DFT results

Crystal & Space group & Theory & Result \\
\hline
Ta-Mn-Co compound Ta$_2$MnCo$_3$ & R-3m, rhombohedral & DFT (r2SCAN) & ΔE$_{hull}$ 135 meV atom⁻¹; cohesive energy (E$_{coh}$) 5.68 eV per atom; density of states at the Fermi energy 1.07 per eV per atom; bare electronic specific heat coefficient γ 15.12 mJ/(mol K²); calculated density 12.78 g/cm³; formation energy with SOC -0.129 eV per atom \\
Zr-Rh-In compound Zr$_{11}$Rh$_4$In$_9$ & Cmmm, orthorhombic & DFT (r2SCAN) & ΔE$_{hull}$ 28 meV atom⁻¹; cohesive energy (E$_{coh}$) 5.02 eV per atom; density of states at the Fermi energy 0.47 per eV per atom; bare electronic specific heat coefficient γ 26.6 mJ/(mol K²); calculated density 8.16 g/cm³ \\